Ag9In4 with 7 of 36 Ag atoms replaced by Au by DFT-r2SCAN -> volumetric change from elements to compound -6.06 %, Δ_fH -0.1016 eV/atom, energy relative to competing phases 0.031 eV/atom
Zn3Ir2RhZr3 (No. 189) by DFT-r2SCAN -> E_above_hull 63 meV atom⁻¹, cohesion energy 5.30 eV/atom, DOS(E_F) 0.84 per eV per atom, Sommerfeld constant without mass enhancement 17.82 mJ/(mol K²), crystallographic density D_x 10.56 g cm⁻³, spin-orbit-corrected formation energy per atom -0.720 eV/atom
Ni4Sc3As4 (No. 6) by DFT-r2SCAN -> E_above_hull 69 meV atom⁻¹, cohesion energy 4.73 eV/atom, DOS(E_F) 0.63 per eV per atom, Sommerfeld constant without mass enhancement 16.2 mJ/(mol K²), crystallographic density D_x 6.31 g cm⁻³
TaNiCu4 (F-43m) by PBEsol+DMFT -> electronic specific-heat coefficient γ 11.922 mJ/(mol K²)
PtNi2Co (No. 119) by DFT-r2SCAN -> E_above_hull 19 meV atom⁻¹, cohesion energy 5.01 eV/atom, DOS(E_F) 1.01 per eV per atom, Sommerfeld constant without mass enhancement 9.52 mJ/(mol K²), crystallographic density D_x 12.9 g cm⁻³, spin-orbit-corrected formation energy per atom -0.082 eV/atom
RuCu2AgF8 (No. 2) by DFT-r2SCAN -> C_V at 50 K 68 J/(mol K), C_V at 100 K 142 J/(mol K), C_V at 200 K 224 J/(mol K), C_V at 298 K 259 J/(mol K), C_V at 600 K 288 J/(mol K), C_V at 1000 K 295 J/(mol K)
Ti3Co5 (Cmmm), -0.5% uniaxial strain along [001] by PBEsol+DMFT -> electronic specific-heat coefficient γ 20.128 mJ/(mol K²)
GaSc6Te2 (No. 189) by DFT-r2SCAN -> E_above_hull 12 meV atom⁻¹, cohesion energy 4.31 eV/atom, DOS(E_F) 0.41 per eV per atom, Sommerfeld constant without mass enhancement 8.64 mJ/(mol K²), crystallographic density D_x 4.87 g cm⁻³, spin-orbit-corrected formation energy per atom -0.802 eV/atom
Zn2RhSc3 (No. 65) by DFT-r2SCAN -> E_above_hull 11 meV atom⁻¹, cohesion energy 4.03 eV/atom, DOS(E_F) 0.58 per eV per atom, Sommerfeld constant without mass enhancement 8.28 mJ/(mol K²), crystallographic density D_x 5.73 g cm⁻³
VMn2O5 (No. 15) by r2SCAN, quasi-harmonic to first order, at constant pressure, with the electrons' part, if any -> heat capacity at constant pressure at 300 K (r2SCAN) 154.4 J/(mol K)
Li8GeO6 (No. 185) by DFT-r2SCAN -> C_V at 50 K 14 J/(mol K), C_V at 100 K 68 J/(mol K), C_V at 200 K 189 J/(mol K), C_V at 298 K 262 J/(mol K), C_V at 600 K 339 J/(mol K), C_V at 1000 K 362 J/(mol K)
Ga4Ru5Ge (No. 123) by DFT-r2SCAN -> E_above_hull 4 meV atom⁻¹, cohesion energy 4.99 eV/atom, DOS(E_F) 0.77 per eV per atom, Sommerfeld constant without mass enhancement 18.2 mJ/(mol K²), crystallographic density D_x 10.55 g cm⁻³
Ir4MnCa2P3 (No. 115) by DFT-r2SCAN -> E_above_hull 64 meV atom⁻¹, cohesion energy 5.49 eV/atom, DOS(E_F) 0.35 per eV per atom, Sommerfeld constant without mass enhancement 8.2 mJ/(mol K²), crystallographic density D_x 10.2 g cm⁻³, spin-orbit-corrected formation energy per atom -0.867 eV/atom
chalcopyrite AlCuSe2 (No. 122) by DFT-r2SCAN -> linear CTE α_avg (300 K) 7.944 ×10⁻⁶ K⁻¹, overall Grueneisen parameter (T = 300 K) 0.986, heat capacity at constant pressure (300 K) 92.32 J/(mol K), standard entropy at 298.15 K 133.00 J/(mol K)
Ga2InAg2 (No. 194) by DFT-r2SCAN -> E_above_hull 79 meV atom⁻¹, cohesion energy 2.72 eV/atom, DOS(E_F) 0.32 per eV per atom, Sommerfeld constant without mass enhancement 3.70 mJ/(mol K²), crystallographic density D_x 7.62 g cm⁻³
MoLaN2 (No. 166) by PBEsol+DMFT -> electronic specific-heat coefficient γ 5.608 mJ/(mol K²)
KAgSe2 (P4/mbm), element: Ag by r2SCAN+rVV10, harmonic, at constant volume -> harmonic phonon specific heat C_ph at 298 K using the r2SCAN functional 96.0 J/(mol K)
Ir2Mg3Sr (No. 191) by DFT-r2SCAN -> E_above_hull 71 meV atom⁻¹, cohesion energy 3.81 eV/atom, DOS(E_F) 0.47 per eV per atom, Sommerfeld constant without mass enhancement 6.60 mJ/(mol K²), crystallographic density D_x 7.26 g cm⁻³, spin-orbit-corrected formation energy per atom -0.266 eV/atom
LaKP2S6 (No. 14) by DFT-r2SCAN -> C_V at 50 K 64 J/(mol K), C_V at 100 K 130 J/(mol K), C_V at 200 K 189 J/(mol K), C_V at 298 K 215 J/(mol K), C_V at 600 K 239 J/(mol K), C_V at 1000 K 246 J/(mol K)
Ta2Ga2Cu3CaO12 (No. 201) by DFT-r2SCAN -> vibrational entropy S_vib at T = 50 K 18 J/(mol K), vibrational entropy S_vib at T = 100 K 82 J/(mol K), vibrational entropy S_vib at T = 200 K 240 J/(mol K), vibrational entropy S_vib at T = 298 K 378 J/(mol K), vibrational entropy S_vib at T = 600 K 678 J/(mol K), vibrational entropy S_vib at T = 1000 K 922 J/(mol K)
In3La12Ca (No. 123) by DFT-r2SCAN -> E_above_hull 45 meV atom⁻¹, cohesion energy 3.79 eV/atom, DOS(E_F) 1.27 per eV per atom, Sommerfeld constant without mass enhancement 47.7 mJ/(mol K²), crystallographic density D_x 6.22 g cm⁻³
AuIr2Hf (No. 123) by DFT-r2SCAN -> E_above_hull 93 meV atom⁻¹, cohesion energy 6.65 eV/atom, DOS(E_F) 0.78 per eV per atom, Sommerfeld constant without mass enhancement 7.32 mJ/(mol K²), crystallographic density D_x 19.73 g cm⁻³, spin-orbit-corrected formation energy per atom -0.654 eV/atom
RhAuO2 (No. 166) by DFT-r2SCAN -> frequency of the lowest Γ-point optical mode (negative values denote imaginary frequencies) 107.2 cm^-1, linear CTE α_avg (300 K) 5.603 ×10⁻⁶ K⁻¹, in-plane (⊥ c) coefficient of linear thermal expansion at 300 K 4.827 ×10⁻⁶ K⁻¹, linear expansion coefficient α_∥c at 300 K 7.156 ×10⁻⁶ K⁻¹, overall Grueneisen parameter (T = 300 K) 1.235, heat capacity at constant pressure (300 K) 76.44 J/(mol K)
PtYAsO6 (No. 149) by a learned potential, quasi-harmonic to first order, at constant pressure, without any electrons' part, on a structure that the potential relaxed and DFT didn't -> C_p at 300 K (MLIP) 158.4 J/(mol K)